First-principles data

zircon-type ScPO4 [I4_1/amd, #141], N_{O} defect
functional: r2SCAN with HSE06 band edges
zero-phonon line (ZPL) for electron capture at q = 0: 4.12 eV

Fe-Ni-Rh compound FeNi2Rh [I-4m2, #119]
functional: DFT (r2SCAN)
small-sphere absorption in water over the 400–700 nm range: 10 μm²/μm³
small-sphere absorption in water over the 700–1350 nm range: 4.0 μm²/μm³